Calculated properties

Crystal & Space group & Method & Result \\
\hline
SbTe$_3$ & No. 166 & rev-vdW-DF2 & unit cell volume (hexagonal axes, Z = 6) 784.3 Å³ \\
CaLaIrCu & No. 38 & BLYP & unit cell volume 197.0 Å³; number of atoms in the cell 8; volume per atom 24.62 Å³ \\
InGa$_2$Sb$_3$ & No. 36 & HSE06 & unit cell volume (Z = 4) 740.7 Å³ \\
PtCu$_2$Al & No. 160 & optB88-vdW & unit cell volume (hexagonal axes, 24 atoms) 325.1 Å³ \\
MgNiP & No. 194 & SevenNet-l3i5 (machine-learned potential) & unit cell volume (6 atoms) 89.85 Å³ \\
NaTi$_7$V$_7$O$_{24}$(SO$_4$) & No. 1 & r2SCAN+U & unit cell volume 542.5 Å³; number of formula units Z 1; volume per atom 12.33 Å³ \\
alpha-BeI$_2$ & No. 72 & PET-MAD-S 1.6+D3(BJ) (machine-learned potential) & unit cell volume 405.0 Å³; number of atoms in the cell 12 \\
TaPd$_2$ & No. 69 & HISS & unit cell volume 187.3 Å³; number of formula units Z 4; volume per atom 15.61 Å³ \\
Ba$_5$Ga$_4$Se$_{10}$ & No. 42 & r2SCAN+rVV10 & unit cell volume (Z = 4) 2151 Å³ \\
ordered CdS$_{0.2}$Se$_{0.6}$Te$_{0.2}$ & No. 160 & Stillinger-Weber (force field) & unit cell volume (hexagonal axes) 847.1 Å³; number of atoms in the cell 30 \\
BiZnO$_2$Cl & No. 11 & r2SCAN+rVV10 & unit cell volume 177.2 Å³; number of formula units Z 2 \\
Lu$_2$YPd$_2$ & No. 156 & r2SCAN & unit cell volume (Z = 1) 119.1 Å³ \\
WMo$_2$STe$_3$Se$_2$ & No. 8 & rVV10 & unit cell volume 430.7 Å³; number of formula units Z 2; volume per atom 23.93 Å³ \\
MoBr$_3$ & No. 59 & PBE+U & unit cell volume (Z = 4) 634.1 Å³ \\
Ti$_2$CrIr$_2$NiIn$_2$ & No. 115 & PBEsol & unit cell volume 119.6 Å³; number of atoms in the cell 8 \\
PtSi4C4Sn & R3m & rev-vdW-DF2 & unit cell volume (hexagonal axes) 371.4 Å³; number of atoms in the cell 30; volume per atom 12.38 Å³ \\